Simulation summary

At the r2SCAN+rVV10 level, C7H14ClN10O6Sm (P-1) shows a modulus of rigidity (G) of 11.9 GPa, a Young's modulus of 31.0 GPa, a Poisson's ratio of 0.31, a theoretical density of 2.34 g/cm³, a bulk modulus of 24.2 GPa and a universal elastic anisotropy (AU) of 3.9.